Q: What does r²SCAN+rVV10 give for monoclinic CrS3Sn [P21/m]?
A: The Bader volume averaged over Cr sites is 10.0 Å³, the Bader volume averaged over Sn sites is 17.4 Å³ and the Bader volume averaged over S sites is 24.8 Å³.

Q: What does DFT-r2SCAN give for rhombohedral Au9In2Sr [R-3m]?
A: The unscreened Drude plasma frequency ħω_p is 4.60 eV, the lowest bare plasma energy over all polarisations is 4.33 eV, the −Re(ε)/Im(ε) at a wavelength of 633 nm is 0.62, the solar absorptivity of the opaque material is 32 %, the T_lum (film thickness 10 nm) is 31 % and the hyperbolic bandwidth is 0.00 eV.

Task: estimate the DFT-r2SCAN result for orthorhombic CuRbS4Sm2 [Cmcm] (evaluated at temperature T = 600 K).
Answer: phonon frequency at which cumulative κ_lat reaches 50% of the total 41 1/cm and phonon frequency at which cumulative κ_lat reaches 90% of the total 92 1/cm

Task: estimate the r²SCAN+rVV10 result for orthorhombic Bi3In [C222].
Answer: 44 component of the elastic stiffness tensor in Voigt notation 5.1 GPa, 55 component of the elastic stiffness tensor in Voigt notation 1.3 GPa and 66 component of the elastic stiffness tensor in Voigt notation 10.8 GPa